Computed values

- MgGa₂GeN₄ (space group Pmn2₁, orthorhombic), (230)-oriented surface: r2SCAN surface energy 1.84 J/m²
- Ca₃Pd₂Ga₇ (space group R-3m, rhombohedral): r2SCAN absorption of a small sphere in water (400 to 700 nm) 22 μm²/μm³, absorption of a small sphere in water (700 to 1350 nm) 3.7 μm²/μm³
- ScMn6Sn4Ge2 (space group P6/mmm): r2SCAN largest atomic moment 3.44 μB, magnetisation 0.00 T, size of the spin polarisation at Fermi level 0.00 %, lead of parallel spins over the best other order -16 meV per magnetic atom
- BaU₂O₇ (barium diuranate) (space group I4₁/amd, tetragonal): r2SCAN energy above hull 0.0 meV/atom, cohesive energy 6.66 eV/atom, density 7.84 g/cm³, formation energy with spin-orbit coupling -3.411 eV/atom [expt.: formation enthalpy -3237.2 kJ/mol (298.15 K, solution calorimetry)]
- CdZnSeS (space group R3m, rhombohedral): r2SCAN electron mass (in the ab plane) 0.15 m_e, electron mass (along c) 0.16 m_e
- Ga₂SnBi₂ (space group P4/mbm, tetragonal): r2SCAN+rVV10 field gradient Vzz (Bi) 26.5 ×10²¹ V/m², field gradient's asymmetry (Bi) 0.75, quadrupole coupling size (Bi) 270 MHz, highest NQR line (Bi) 42.9 MHz
- Ge(001)/ZrC interface: r2SCAN with HSE06 band edges (remark: this method failed its lab check) electron barrier 0.36 eV, hole barrier 0.29 eV
- MgBe₂Se₃ (space group Cc, monoclinic), neutral missing beryllium atom (v(Be)), 4a site (0.5, 0.24, 0.99), Be-rich conditions: r2SCAN defect formation energy 3.89 eV
- ordered AlP₀.₆Sb₀.₄ (space group R3m, rhombohedral): PBEsol lowest optical phonon at the zone centre (negative if imaginary) 40.25 cm⁻¹, mean lattice thermal conductivity at 300 K 22.94 W/(m K), lattice thermal conductivity across the c axis at 300 K 28.23 W/(m K), mean lattice thermal conductivity at 300 K with a single isotope of each element 23.19 W/(m K)
- Li₁₄Mn₂O₉ (space group P-3, trigonal), under biaxial strain of +3% in the (0001) plane: MACE-MPA-0+D3(BJ) (machine-learned potential) energy relative to the unstrained cell 7.171 meV/atom, mean in-plane stress, positive in tension 3.872 GPa
- Hf₄C₂TeS (space group P-6m2, hexagonal): r2SCAN mean Bader charge (Hf) 1.79 e, mean Bader charge (C) -2.28 e, mean Bader charge (Te) -1.16 e, mean Bader charge (S) -1.43 e
- bcc Nb(110) on enargite Cu₃AsS₄(010): r2SCAN+rVV10 (remark: this method failed a lab check: work of separation) work of separation 3.68 J/m²